orthorhombic Cs2Te (space group #62), positive charge carriers (holes) / HSE06+SOC / Seebeck coefficient at 900 K (doping 1e+18 per cm³): 753 μV/K / Seebeck coefficient at 900 K (doping 1e+19 per cm³): 555 μV/K / Seebeck coefficient at 900 K (doping 1e+20 per cm³): 358 μV/K / Seebeck coefficient at 900 K (doping 1e+21 per cm³): 168 μV/K
KCuZrS3 (space group Cmcm), holes / HSE06+SOC / Seebeck coefficient at 900 K (doping 1e+18 per cm³): 638 μV/K / Seebeck coefficient at 900 K (doping 1e+19 per cm³): 440 μV/K / Seebeck coefficient at 900 K (doping 1e+20 per cm³): 246 μV/K / Seebeck coefficient at 900 K (doping 1e+21 per cm³): 91 μV/K
monoclinic YTa3N6 (space group #11), positive charge carriers (holes) / HSE06+SOC / Seebeck coefficient at 900 K (doping 1e+18 per cm³): 670 μV/K / Seebeck coefficient at 900 K (doping 1e+19 per cm³): 477 μV/K / Seebeck coefficient at 900 K (doping 1e+20 per cm³): 286 μV/K / Seebeck coefficient at 900 K (doping 1e+21 per cm³): 127 μV/K
α-B (space group R-3m), electrons / HSE06+SOC / Seebeck coefficient at 900 K (doping 1e+18 per cm³): -781 μV/K / Seebeck coefficient at 900 K (doping 1e+19 per cm³): -583 μV/K / Seebeck coefficient at 900 K (doping 1e+20 per cm³): -385 μV/K / Seebeck coefficient at 900 K (doping 1e+21 per cm³): -194 μV/K
cubic Ba2OsH6 (space group #225), electron transport / HSE06+SOC / Seebeck coefficient at 900 K (doping 1e+18 per cm³): -788 μV/K / Seebeck coefficient at 900 K (doping 1e+19 per cm³): -590 μV/K / Seebeck coefficient at 900 K (doping 1e+20 per cm³): -391 μV/K / Seebeck coefficient at 900 K (doping 1e+21 per cm³): -190 μV/K
monoclinic Sb4O5Cl2 (space group #14), electron transport / r2SCAN+SOC / Seebeck coefficient at 900 K (doping 1e+18 per cm³): -701 μV/K / Seebeck coefficient at 900 K (doping 1e+19 per cm³): -503 μV/K / Seebeck coefficient at 900 K (doping 1e+20 per cm³): -309 μV/K / Seebeck coefficient at 900 K (doping 1e+21 per cm³): -138 μV/K
hexagonal YbMgGa4 (space group #187), electron transport / r2SCAN+SOC (remark: The undoped crystal's own electrons and holes change the coefficient by 10 μV/K or more up to 10²¹ per cm³ at 300 K, up to 10²¹ at 600 K and up to 10²¹ at 900 K, and the second set's often at heavier doping and lower temperature too. Those values hang on the overlap, and on giving electrons and holes the same relaxation time. r2SCAN can close a real gap. HSE06 gives these bands no gap) / Seebeck coefficient at 900 K (doping 1e+18 per cm³): -64 μV/K / Seebeck coefficient at 900 K (doping 1e+19 per cm³): -63 μV/K / Seebeck coefficient at 900 K (doping 1e+20 per cm³): -63 μV/K / Seebeck coefficient at 900 K (doping 1e+21 per cm³): -57 μV/K
monoclinic C6H15NO8 (space group #4), positive charge carriers (holes) / r2SCAN+SOC (remark: The holes are so heavy that they may hop rather than move in bands, which the calculation assumes) / Seebeck coefficient at 900 K (doping 1e+18 per cm³): 822 μV/K / Seebeck coefficient at 900 K (doping 1e+19 per cm³): 624 μV/K / Seebeck coefficient at 900 K (doping 1e+20 per cm³): 425 μV/K / Seebeck coefficient at 900 K (doping 1e+21 per cm³): 225 μV/K
orthorhombic CsBaPS4 (space group #62), electron transport / HSE06+SOC / Seebeck coefficient at 900 K (doping 1e+18 per cm³): -586 μV/K / Seebeck coefficient at 900 K (doping 1e+19 per cm³): -389 μV/K / Seebeck coefficient at 900 K (doping 1e+20 per cm³): -200 μV/K / Seebeck coefficient at 900 K (doping 1e+21 per cm³): -70 μV/K
rhombohedral NaHF2 (space group #166), positive charge carriers (holes) / r2SCAN+SOC (remark: The holes are so heavy that they may hop rather than move in bands, which the calculation assumes) / Seebeck coefficient at 900 K (doping 1e+18 per cm³): 960 μV/K / Seebeck coefficient at 900 K (doping 1e+19 per cm³): 762 μV/K / Seebeck coefficient at 900 K (doping 1e+20 per cm³): 563 μV/K / Seebeck coefficient at 900 K (doping 1e+21 per cm³): 365 μV/K
monoclinic SnGeO3 (space group #14), positive charge carriers (holes) / HSE06+SOC / Seebeck coefficient at 900 K (doping 1e+18 per cm³): 704 μV/K / Seebeck coefficient at 900 K (doping 1e+19 per cm³): 506 μV/K / Seebeck coefficient at 900 K (doping 1e+20 per cm³): 309 μV/K / Seebeck coefficient at 900 K (doping 1e+21 per cm³): 122 μV/K
Sr3Te4O11 (space group P-1), holes / HSE06+SOC / Seebeck coefficient at 900 K (doping 1e+18 per cm³): 767 μV/K / Seebeck coefficient at 900 K (doping 1e+19 per cm³): 568 μV/K / Seebeck coefficient at 900 K (doping 1e+20 per cm³): 369 μV/K / Seebeck coefficient at 900 K (doping 1e+21 per cm³): 163 μV/K
Sc2O2S (space group P63/mmc), holes / HSE06+SOC / Seebeck coefficient at 900 K (doping 1e+18 per cm³): 720 μV/K / Seebeck coefficient at 900 K (doping 1e+19 per cm³): 522 μV/K / Seebeck coefficient at 900 K (doping 1e+20 per cm³): 325 μV/K / Seebeck coefficient at 900 K (doping 1e+21 per cm³): 136 μV/K
hexagonal SrH2 (space group #194), electron transport / r2SCAN+SOC / Seebeck coefficient at 900 K (doping 1e+18 per cm³): -653 μV/K / Seebeck coefficient at 900 K (doping 1e+19 per cm³): -456 μV/K / Seebeck coefficient at 900 K (doping 1e+20 per cm³): -262 μV/K / Seebeck coefficient at 900 K (doping 1e+21 per cm³): -99 μV/K
rhombohedral Li2TaNbO6 (space group #146), electron transport / HSE06+SOC / Seebeck coefficient at 900 K (doping 1e+18 per cm³): -838 μV/K / Seebeck coefficient at 900 K (doping 1e+19 per cm³): -639 μV/K / Seebeck coefficient at 900 K (doping 1e+20 per cm³): -441 μV/K / Seebeck coefficient at 900 K (doping 1e+21 per cm³): -244 μV/K
Sr3Al2N4 (space group Pnna), electrons / HSE06+SOC / Seebeck coefficient at 900 K (doping 1e+18 per cm³): -506 μV/K / Seebeck coefficient at 900 K (doping 1e+19 per cm³): -310 μV/K / Seebeck coefficient at 900 K (doping 1e+20 per cm³): -136 μV/K
rhombohedral As2SeS2 (space group #166), electron transport / r2SCAN+SOC (remark: The undoped crystal's own electrons and holes change the coefficient by 10 μV/K or more up to 10¹⁹ per cm³ at 900 K, and the second set's often at heavier doping and lower temperature too. Those values hang on the gap, and on giving electrons and holes the same relaxation time. r2SCAN usually makes a gap too narrow. HSE06 gives these bands a gap of 1.16 eV) / Seebeck coefficient at 900 K (doping 1e+18 per cm³): -291 μV/K / Seebeck coefficient at 900 K (doping 1e+19 per cm³): -456 μV/K / Seebeck coefficient at 900 K (doping 1e+20 per cm³): -286 μV/K / Seebeck coefficient at 900 K (doping 1e+21 per cm³): -157 μV/K
triclinic BaP8 (space group #2), positive charge carriers (holes) / r2SCAN+SOC (remark: The undoped crystal's own electrons and holes change the coefficient by 10 μV/K or more up to 10¹⁸ per cm³ at 900 K, and the second set's often at heavier doping and lower temperature too. Those values hang on the gap, and on giving electrons and holes the same relaxation time. r2SCAN usually makes a gap too narrow. HSE06 gives these bands a gap of 1.44 eV) / Seebeck coefficient at 900 K (doping 1e+18 per cm³): 467 μV/K / Seebeck coefficient at 900 K (doping 1e+19 per cm³): 474 μV/K / Seebeck coefficient at 900 K (doping 1e+20 per cm³): 279 μV/K / Seebeck coefficient at 900 K (doping 1e+21 per cm³): 88 μV/K
tetragonal Cu2ZnGeTe4 (space group #82), electron transport / HSE06+SOC / Seebeck coefficient at 900 K (doping 1e+18 per cm³): -62 μV/K / Seebeck coefficient at 900 K (doping 1e+19 per cm³): -241 μV/K / Seebeck coefficient at 900 K (doping 1e+20 per cm³): -179 μV/K / Seebeck coefficient at 900 K (doping 1e+21 per cm³): -82 μV/K
Sc2WO6 (space group P42/mnm), electrons / r2SCAN+SOC / Seebeck coefficient at 900 K (doping 1e+18 per cm³): -770 μV/K / Seebeck coefficient at 900 K (doping 1e+19 per cm³): -572 μV/K / Seebeck coefficient at 900 K (doping 1e+20 per cm³): -374 μV/K / Seebeck coefficient at 900 K (doping 1e+21 per cm³): -178 μV/K
triclinic CaBi2F12 (space group #2), positive charge carriers (holes) / r2SCAN+SOC (remark: The holes are so heavy that they may hop rather than move in bands, which the calculation assumes) / Seebeck coefficient at 900 K (doping 1e+18 per cm³): 948 μV/K / Seebeck coefficient at 900 K (doping 1e+19 per cm³): 750 μV/K / Seebeck coefficient at 900 K (doping 1e+20 per cm³): 552 μV/K / Seebeck coefficient at 900 K (doping 1e+21 per cm³): 353 μV/K
filled skutterudite ThRu4P12, positive charge carriers (holes) / HSE06+SOC / Seebeck coefficient at 900 K (doping 1e+18 per cm³): 99 μV/K / Seebeck coefficient at 900 K (doping 1e+19 per cm³): 140 μV/K / Seebeck coefficient at 900 K (doping 1e+20 per cm³): 100 μV/K
andalusite-type Al2GeO5, electron transport / r2SCAN+SOC / Seebeck coefficient at 900 K (doping 1e+18 per cm³): -526 μV/K / Seebeck coefficient at 900 K (doping 1e+19 per cm³): -330 μV/K / Seebeck coefficient at 900 K (doping 1e+20 per cm³): -150 μV/K
phenakite-type Li2MoO4, electron transport / r2SCAN+SOC (remark: The electrons are so heavy that they may hop rather than move in bands, which the calculation assumes) / Seebeck coefficient at 900 K (doping 1e+18 per cm³): -899 μV/K / Seebeck coefficient at 900 K (doping 1e+19 per cm³): -701 μV/K / Seebeck coefficient at 900 K (doping 1e+20 per cm³): -502 μV/K / Seebeck coefficient at 900 K (doping 1e+21 per cm³): -304 μV/K
spinel ZnGa2O4 (space group Fd-3m), electrons / r2SCAN+SOC / Seebeck coefficient at 900 K (doping 1e+18 per cm³): -468 μV/K / Seebeck coefficient at 900 K (doping 1e+19 per cm³): -273 μV/K / Seebeck coefficient at 900 K (doping 1e+20 per cm³): -108 μV/K
rhombohedral BaB2O4 (space group #161), electron transport / r2SCAN+SOC / Seebeck coefficient at 900 K (doping 1e+18 per cm³): -556 μV/K / Seebeck coefficient at 900 K (doping 1e+19 per cm³): -359 μV/K / Seebeck coefficient at 900 K (doping 1e+20 per cm³): -174 μV/K
orthorhombic Sr2GeN2 (space group #64), positive charge carriers (holes) / r2SCAN+SOC (remark: The undoped crystal's own electrons and holes change the coefficient by 10 μV/K or more up to 10²⁰ per cm³ at 300 K, up to 10²⁰ at 600 K and up to 10²⁰ at 900 K, and the second set's often at heavier doping and lower temperature too. Those values, of which some even have their sign reversed, hang on the overlap, and on giving electrons and holes the same relaxation time. r2SCAN can close a real gap. HSE06 gives these bands a gap of 0.01 eV) / Seebeck coefficient at 900 K (doping 1e+18 per cm³): -20 μV/K / Seebeck coefficient at 900 K (doping 1e+19 per cm³): -17 μV/K / Seebeck coefficient at 900 K (doping 1e+20 per cm³): 7 μV/K / Seebeck coefficient at 900 K (doping 1e+21 per cm³): 52 μV/K
orthorhombic Ca5Ga2As6 (space group #55), electron transport / HSE06+SOC / Seebeck coefficient at 900 K (doping 1e+18 per cm³): -215 μV/K / Seebeck coefficient at 900 K (doping 1e+19 per cm³): -364 μV/K / Seebeck coefficient at 900 K (doping 1e+20 per cm³): -192 μV/K / Seebeck coefficient at 900 K (doping 1e+21 per cm³): -40 μV/K
cubic Sr3LaP3 (space group #198), electron transport / HSE06+SOC / Seebeck coefficient at 900 K (doping 1e+18 per cm³): -762 μV/K / Seebeck coefficient at 900 K (doping 1e+19 per cm³): -564 μV/K / Seebeck coefficient at 900 K (doping 1e+20 per cm³): -367 μV/K / Seebeck coefficient at 900 K (doping 1e+21 per cm³): -177 μV/K
hP12-WB2 (space group P63/mmc), electrons / r2SCAN+SOC (remark: The undoped crystal's own electrons and holes change the coefficient by 10 μV/K or more up to 10²¹ per cm³ at 300 K, up to 10²¹ at 600 K and up to 10²¹ at 900 K, and the second set's often at heavier doping and lower temperature too. Those values hang on the overlap, and on giving electrons and holes the same relaxation time. r2SCAN can close a real gap) / Seebeck coefficient at 900 K (doping 1e+18 per cm³): -7 μV/K / Seebeck coefficient at 900 K (doping 1e+19 per cm³): -7 μV/K / Seebeck coefficient at 900 K (doping 1e+20 per cm³): -7 μV/K / Seebeck coefficient at 900 K (doping 1e+21 per cm³): -7 μV/K
monoclinic Sr2Bi2O2Te3 (space group #12), electron transport / HSE06+SOC / Seebeck coefficient at 900 K (doping 1e+19 per cm³): -514 μV/K / Seebeck coefficient at 900 K (doping 1e+20 per cm³): -330 μV/K / Seebeck coefficient at 900 K (doping 1e+21 per cm³): -143 μV/K
tetragonal LaZn2PN4 (space group #121), electron transport / HSE06+SOC / Seebeck coefficient at 900 K (doping 1e+18 per cm³): -506 μV/K / Seebeck coefficient at 900 K (doping 1e+19 per cm³): -311 μV/K / Seebeck coefficient at 900 K (doping 1e+20 per cm³): -146 μV/K